Simulation summary

According to r2SCAN meta-GGA, CuSrTeF (#129) has a total spin moment of 0.00 μB per formula unit. According to r2SCAN meta-GGA, Co4ZrSc5 (#123) has a total spin moment of 0.00 μB per formula unit. According to HSE06 hybrid DFT, LiZnGaGeP2S2 (P2) has a total spin moment of 0.00 μB per formula unit. At the r2SCAN meta-GGA level, ZrAlTe (#129) shows a total spin moment of 0.00 μB per formula unit. At the BEEF-vdW level, FeSn2 (iron distannide) (#69) shows a total spin moment of 0.00 μB per formula unit. At the r2SCAN meta-GGA level, Hf2GaO4 (#11) shows a total spin moment of 0.00 μB per formula unit. At the r2SCAN+rVV10 level, HgGaAlSiAs4 (Pc) shows a total spin moment of 0.00 μB per formula unit. According to r2SCAN+rVV10, MnSr2NaH6 (#225) has a total spin moment of 0.00 μB per formula unit. At the r2SCAN meta-GGA level, soluble anhydrite (calcium sulfate) (#181) shows a total spin moment of 0.00 μB per formula unit. According to r2SCAN+rVV10, Bi2SiTe5 (C2/m) has a total spin moment of 0.00 μB per formula unit. According to r2SCAN+D4, Hg3Te2Cl2 (#199) has a total spin moment of 0.00 μB per formula unit. At the r2SCAN+rVV10 level, FeSe2 (iron diselenide) (#61) shows a total spin moment of 0.00 μB per formula unit. At the r2SCAN+U level, Mo2VO6 (#31) shows a total spin moment of 5.00 μB per formula unit. At the r2SCAN meta-GGA level, TiHf3N5 (#194) shows a total spin moment of 0.00 μB per formula unit. According to r2SCAN+rVV10, Ga3LiAs2Te2 (#216) has a total spin moment of 0.00 μB per formula unit. According to r2SCAN meta-GGA, Hf2Mg2Li3B2 (#187) has a total spin moment of 0.00 μB per formula unit. At the r2SCAN meta-GGA level, TaB (tantalum monoboride) (#63) shows a total spin moment of 0.00 μB per formula unit. According to DFT-LDA, BiCo2Ti (#225) (remark: another spin order may be lower) has a total spin moment of 0.86 μB per formula unit. At the DFT-LDA level, OsMn5 (#65) (remark: doubtful: the run may have ended in a false, metastable or unconverged electronic or spin state) shows a total spin moment of 0.01 μB per formula unit. According to r2SCAN meta-GGA, SnRhLa3 (#62) has a total spin moment of 0.00 μB per formula unit. According to r2SCAN meta-GGA, tetragonal potassium hexabromoiridate(IV) has a total spin moment of 0.00 μB per formula unit. At the r2SCAN+U level, Hg2PuF8 (I-4) shows a total spin moment of 4.00 μB per formula unit. According to DFT (PBE), Pt6Li3Cs (#162) has a total spin moment of 0.00 μB per formula unit. According to r2SCAN meta-GGA, La6GdSe8 (Fm-3m) (remark: another spin order may be lower) has a total spin moment of 7.20 μB per formula unit. According to rev-vdW-DF2, SbNS2F6 (C2/m) has a total spin moment of 0.00 μB per formula unit. According to r2SCAN+rVV10, Zr2Se2S (C2/m) has a total spin moment of 0.00 μB per formula unit. At the r2SCAN+U level, LiMnBr3 (R-3) shows a total spin moment of 0.00 μB per formula unit. According to DFT (PBEsol), Ga2ZnGd9 (#65) (remark: another spin order may be lower) has a total spin moment of 67.18 μB per formula unit. At the r2SCAN meta-GGA level, La2CuAu2 (C2/m) shows a total spin moment of 0.00 μB per formula unit. According to r2SCAN meta-GGA, GaScZn2O5 (#194) has a total spin moment of 0.00 μB per formula unit. At the r2SCAN meta-GGA level, NiCo3Zr2 (#166) shows a total spin moment of 3.31 μB per formula unit. According to r2SCAN+U, Fe4CuSr10O20 (#87) has a total spin moment of 15.00 μB per formula unit.